When Bi2Pt (space group P31m) is calculated with r2SCAN+rVV10, the ħω_p is 3.29 eV, the root mean square (RMS) electron velocity on the Fermi surface is 5.97 ×10⁵ m/s, the product of electrical resistivity ρ and carrier mean free path λ is 29.9 ×10⁻¹⁶ Ω m², the minimum plasma energy ħω_p is 2.88 eV, the highest plasma frequency ωp in any direction is 3.98 eV and the product of resistivity and electron mean free path along the most favourable axis is 23.7 ×10⁻¹⁶ Ω m².

We ran rev-vdW-DF2 on the (010) surface of WHg2TlF6 (space group Immm) (7.8 Å film) and found that its E_vac − EF is 3.87 eV.

We ran r2SCAN meta-GGA on B2C2La (space group P4/mbm) and found that its modulus of elasticity in shear is 120 GPa and its modulus of elasticity is 292 GPa.

We ran r2SCAN meta-GGA on the Mössbauer signal from 193Ir nuclei in In3Ir2Y2Zr (space group Amm2) and found that its Ir isomer shift relative to Ir metal is 1.57 mm/s.

We ran r2SCAN meta-GGA on Sc3ZnAl3Ge2 (space group P-62m) and found that its interband contribution to ε2 at 0.5 eV is 24, its interband contribution to ε2 at 0.75 eV is 29, its interband contribution to ε2 at 1 eV is 27, its interband contribution to ε2 at 1.25 eV is 30, its interband contribution to ε2 at 1.5 eV is 25 and its interband contribution to ε2 at 2 eV is 31.

When LaSe2Tl (space group Fd-3m) (temperature: 300) is calculated with r2SCAN+rVV10, the LTC in the direction of easiest heat flow at 300 K from the phonon Boltzmann equation at the r2SCAN level is 1.16 W/m·K, the average lattice thermal conductivity κL at 300 K without isotope scattering (Boltzmann transport equation, r2SCAN) is 1.17 W/m·K, the four-phonon (4ph) share of scattering among the phonons responsible for heat transport at 300 K from the Peierls–Boltzmann equation in r2SCAN is 12.1 %, the phonon mean-free-path at a normalised accumulated thermal conductivity of 0.5 at 300 K (Peierls–Boltzmann equation, r²SCAN) is 25.1 nm, the lattice contribution to the thermal conductivity along a at 300 K (Boltzmann transport, r2SCAN functional) is 1.16 W/m·K and the κph(300 K) parallel to b from the Peierls–Boltzmann equation at the r²SCAN level is 1.16 W/m·K.

When Au8Bi3La (space group R3m) is calculated with r2SCAN meta-GGA, the volume is 21.9 Å3/atom.

When a film of ReO3-type scandium fluoride (110) on tetragonal zinc fluoride (100) is calculated with r2SCAN+rVV10, the ideal work of separation (W_sep) is 1.13 J m-2, the shortest interfacial contact distance is 1.91 Å and the interface dipole Δ is 0.80 eV.

We ran r2SCAN meta-GGA on Au3BiO6 (space group C2/m) and found that its ε∞ is 8.18, its ionic permittivity is 12.2, its refractive index is 2.86, its refractive index anisotropy (Δn) is 0.736, its reflectance in the transparent region below the gap is 0.232 and its electronic dipole polarizability is 24.6 Å³ per formula unit.

When GeHfO4 (space group P1) is calculated with derived from HSE06, and from the study of self-trapping (r2SCAN, with the carrier's self-interaction removed), with any spin-orbit correction, the calculated bandgap with any SOC correction, minus the depth of the electron polaron level is 2.50 eV.

When Mn2RuGe (space group F-43m) is calculated with r2SCAN with spin–orbit coupling, the MAE per unit volume is 1.78 MJ/m³ and the magnetocrystalline energy is 0.30 meV per magnetic atom.

We ran r2SCAN+rVV10 with HSE06 band edges on rhombohedral copper gallium oxide (01-12)/monoclinic gallium oxide (100) and found that its valence band offset Ev(CuGaO2) − Ev(Ga2O3) is 2.49 eV and its conduction band offset Ec(CuGaO2) − Ec(Ga2O3) is 0.76 eV.